Computed values

formula & space group & functional & result \\
\hline
Sc2Y2AlN5 & R3m & PET-OMAD-S+D3(BJ) (machine-learned potential) & volume of the conventional unit cell (hexagonal axes, Z = 3) 345.7 Å³ \\
Y2In3BN6 & Cm & DFT-PBE & unit-cell volume 357.5 Å³; number of formula units Z 2; volume per atom 14.90 Å³ \\